First-principles data

TbPt₄In (110) surface (space group F-43m, no. 216), terminated by a half-occupied layer of Pt over TbPt₂In | r²SCAN | outward relaxation of surface Pt atoms relative to the slab center -0.30 angstrom
beta-BaCu₂S₂ (101) surface, terminated by S over Cu | r²SCAN | outward relaxation of surface S atoms relative to the slab center -0.06 angstrom